Simulation summary

vdW-DF2 gives hexagonal TiNi₃SiGe (P6̄m2) a unit cell volume of 82.84 Å³, a number of formula units Z of 1 and a volume per atom of 13.81 Å³.
DFT (PBEsol) gives trigonal ZrSiC₂ (P3m1) a unit cell volume of 263.9 Å³ and a number of atoms in the cell of 20.
DFT (PBEsol) predicts that alpha-zinc orthosilicate has a unit cell volume (hexagonal axes, Z = 18) of 1566 Å³.
r2SCAN meta-GGA gives orthorhombic BaCoS₂ (barium cobalt sulfide) (Cmcm) a unit cell volume of 380.2 Å³ and a number of atoms in the cell of 16.
DFT-LDA gives monoclinic In₃GaSbAs₃ (Pm) a unit cell volume of 216.2 Å³, a number of atoms in the cell of 8 and a volume per atom of 27.03 Å³.
DFT (PBEsol) gives monoclinic KSbO₂ (C2/c) a unit cell volume (16 atoms) of 297.3 Å³.
optB86b-vdW gives rhombohedral intermetallic SrAg₄Bi₂ (R3̄m) a unit cell volume (hexagonal axes, 21 atoms) of 506.9 Å³ and a volume per atom of 24.14 Å³.
r2SCAN meta-GGA predicts that orthorhombic Ag₂MgIn₂S₅ (silver magnesium indium sulfide) (C222₁) has a unit cell volume (Z = 4) of 964.8 Å³ and a volume per atom of 24.12 Å³.